Calculated properties

At the PBEsol level, a (110)-oriented surface of IrIn$_3$ (No. 62) (13.9 Å film) shows an electron work function of 4.3 eV. According to r²SCAN+U, MnV$_3$O$_8$ (No. 5) has an incompressibility of 4 GPa.